DFT results

Crystal & Space group & Case & Theory & Result \\
\hline
Ba$_{2}$SrBi$_{2}$ & Cmc2$_{1}$, no. 36 & positive charge carriers (holes) & HSE06 + spin-orbit coupling & maximum S²σ/τ at room temperature 4.0 ×10¹⁰ W/(m K² s); maximum S²σ/τ at 600 K 7.7 ×10¹⁰ W/(m K² s); maximum S²σ/τ at 900 K 11 ×10¹⁰ W/(m K² s) \\
BaMg2Ag2Sn2 & R-3m & - & r2SCAN meta-GGA & absorption cross section per particle volume (C$_{abs}$/V) for a small sphere immersed in water, 400 to 700 nm 11 μm²/μm³; absorption cross section per particle volume (C$_{abs}$/V) for a small sphere immersed in water, 700 to 1350 nm 5.1 μm²/μm³ \\